AuCd-type MoIr by PBE -> unit-cell volume (4 atoms) 59.84 Å³